Calculated properties

Sr3ZnPdO6 (R-3c) / r2SCAN shifted to the HSE06 gap / long-wavelength refractive index 2.11 / high-frequency dielectric constant 4.44 / refractive index at 589 nm 2.18 / long-wavelength birefringence 0.100 / birefringence at 589 nm 0.114 / Abbe no. 21
tetragonal ZnNi$_5$Mn$_4$ (P4/mmm) / DFT-r2SCAN / total magnetic moment per atom 1.9 μB per atom
monoclinic Nb$_2$TaK$_3$O$_9$ (Pm), $\mathrm{Ba_{K}}$ center (site 3 of 3), site fraction 1/6 / DFT-r2SCAN / lattice constant a 4.009 angstrom / unit-cell edge length b 4.009 angstrom / c 12.07 angstrom / average distance from the dopant site to its 12 nearest neighbors 2.827 angstrom / per-atom volume change ΔV/V$_0$ 0.254 %
monoclinic Zn$_4$Cu$_2$Hf$_3$ (C2/m) / DFT-r2SCAN / minimum Cu–Zn interatomic distance 2.45 angstrom / minimum Hf–Cu interatomic distance 2.83 angstrom / minimum Hf–Zn interatomic distance 2.83 angstrom
trigonal ScYCTe (P$\bar{3}$m1) / DFT-r2SCAN / yttrium electric field gradient (V$_{zz}$) 1.39 ×10²¹ V/m² / quadrupole asymmetry parameter for yttrium 0.00 / scandium electric field gradient (V$_{zz}$) 0.79 ×10²¹ V/m² / quadrupole asymmetry parameter for scandium 0.00 / modulus of the scandium nuclear quadrupole coupling e²Qq/h 4.20 MHz / Sc NQR frequency ν$_{NQR}$ (highest line) 0.901 MHz
tetragonal Zn$_2$HgMg$_2$Se$_5$ (I$\bar{4}$m2), 1 GPa / DFT-r2SCAN / change in cell volume -1.718 %
tetragonal In$_4$PtY$_5$ (P4/mmm) / DFT-r2SCAN / total magnetic moment per atom 0.0 μB per atom
trigonal SnLa$_2$Cl$_2$ (P$\bar{3}$m1) / r2SCAN+rVV10 / chlorine electric field gradient (V$_{zz}$) -0.34 ×10²¹ V/m² / quadrupole asymmetry parameter for chlorine 0.00 / modulus of the chlorine nuclear quadrupole coupling e²Qq/h 0.668 MHz / Cl NQR frequency ν$_{NQR}$ (highest line) 0.334 MHz
(Ta$_x$Ru$_{1-x}$)$_2$O$_5$ (x = 0.75) (C2/c), substitutionally disordered alloy / DFT-r2SCAN / enthalpy of formation -2.5 eV atom⁻¹
monoclinic MoLiRbCl$_6$ (C2) / r2SCAN+U+rVV10 / 4p orbital population per Rb atom (occupied states) 6.0 / centroid of the occupied Rb 4p PDOS (E$_{VBM}$ = 0) -9.10 eV / 4d orbital population per Mo atom (occupied states) 4.4 / 3p orbital population per Cl atom (occupied states) 5.5 / centroid of the occupied Cl 3p PDOS (E$_{VBM}$ = 0) -2.04 eV
monoclinic In$_4$Zn$_2$Sr$_3$ (C2/m) / DFT-r2SCAN / B$_0$ 39 GPa
Rb3NiO2 (P41212) / DFT-r2SCAN / B$_0$ 24 GPa